| formula | space group | theory | result |
|---|---|---|---|
| orthorhombic BaSi2O5 | - | r2SCAN | rms atomic displacement of barium per Cartesian direction at 0 K 0.043 Å; rms atomic displacement of silicon per Cartesian direction at 0 K 0.045 Å; rms atomic displacement of oxygen per Cartesian direction at 0 K 0.064 Å |
| calcium titanium molybdenum oxide (Ca2TiMoO6) | No. 2 | r2SCAN+U | rms atomic displacement of calcium per Cartesian direction at 0 K 0.049 Å; rms atomic displacement of titanium per Cartesian direction at 0 K 0.039 Å; rms atomic displacement of molybdenum per Cartesian direction at 0 K 0.030 Å; rms atomic displacement of oxygen per Cartesian direction at 0 K 0.056 Å |
| nickel chromium selenide (NiCr2Se4) | No. 12 | r2SCAN | rms atomic displacement of nickel per Cartesian direction at 0 K 0.047 Å; rms atomic displacement of chromium per Cartesian direction at 0 K 0.043 Å; rms atomic displacement of selenium per Cartesian direction at 0 K 0.040 Å |
| sodium niobium oxide (NaNbO2) | No. 194 | r2SCAN | rms atomic displacement of sodium per Cartesian direction at 0 K 0.056 Å; rms atomic displacement of niobium per Cartesian direction at 0 K 0.028 Å; rms atomic displacement of oxygen per Cartesian direction at 0 K 0.050 Å |
| rock-salt YP | No. 225 | r2SCAN | rms atomic displacement of yttrium per Cartesian direction at 0 K 0.037 Å; rms atomic displacement of phosphorus per Cartesian direction at 0 K 0.048 Å |
| strontium tin selenide (Sr5SnSe6) | No. 12 | r2SCAN+rVV10 | rms atomic displacement of strontium per Cartesian direction at 0 K 0.043 Å; rms atomic displacement of tin per Cartesian direction at 0 K 0.047 Å; rms atomic displacement of selenium per Cartesian direction at 0 K 0.045 Å |
| potassium lithium arsenide (KLi2As) | No. 59 | r2SCAN | rms atomic displacement of potassium per Cartesian direction at 0 K 0.071 Å; rms atomic displacement of lithium per Cartesian direction at 0 K 0.092 Å; rms atomic displacement of arsenic per Cartesian direction at 0 K 0.049 Å |
| Nd2As4O9 | P-1 | r2SCAN | rms atomic displacement of neodymium per Cartesian direction at 0 K 0.034 Å; rms atomic displacement of arsenic per Cartesian direction at 0 K 0.042 Å; rms atomic displacement of oxygen per Cartesian direction at 0 K 0.064 Å |
| lutetium bismuth oxide (LuBiO3) | No. 62 | r2SCAN | rms atomic displacement of lutetium per Cartesian direction at 0 K 0.030 Å; rms atomic displacement of bismuth per Cartesian direction at 0 K 0.031 Å; rms atomic displacement of oxygen per Cartesian direction at 0 K 0.060 Å |
| silver rhodium tin sulfide (AgRhSnS4) | No. 74 | r2SCAN | rms atomic displacement of silver per Cartesian direction at 0 K 0.046 Å; rms atomic displacement of rhodium per Cartesian direction at 0 K 0.033 Å; rms atomic displacement of tin per Cartesian direction at 0 K 0.037 Å; rms atomic displacement of sulfur per Cartesian direction at 0 K 0.047 Å |
| cuprite Cu2O | - | r2SCAN | rms atomic displacement of copper per Cartesian direction at 0 K 0.056 Å; rms atomic displacement of oxygen per Cartesian direction at 0 K 0.059 Å |
| zinc-blende BP | - | r2SCAN | rms atomic displacement of boron per Cartesian direction at 0 K 0.051 Å; rms atomic displacement of phosphorus per Cartesian direction at 0 K 0.039 Å |
| In3AlO6 | R-3 | r2SCAN | rms atomic displacement of indium per Cartesian direction at 0 K 0.032 Å; rms atomic displacement of aluminum per Cartesian direction at 0 K 0.043 Å; rms atomic displacement of oxygen per Cartesian direction at 0 K 0.052 Å |
| Mn-Al compound Mn2Al3 | No. 213 | r2SCAN | rms atomic displacement of manganese per Cartesian direction at 0 K 0.042 Å; rms atomic displacement of aluminum per Cartesian direction at 0 K 0.052 Å |
| Sc2AsTe | P63/mmc | r2SCAN | rms atomic displacement of scandium per Cartesian direction at 0 K 0.046 Å; rms atomic displacement of arsenic per Cartesian direction at 0 K 0.039 Å; rms atomic displacement of tellurium per Cartesian direction at 0 K 0.035 Å |
| strontium indium oxide (SrIn2O4) | No. 62 | r2SCAN | rms atomic displacement of strontium per Cartesian direction at 0 K 0.038 Å; rms atomic displacement of indium per Cartesian direction at 0 K 0.032 Å; rms atomic displacement of oxygen per Cartesian direction at 0 K 0.055 Å |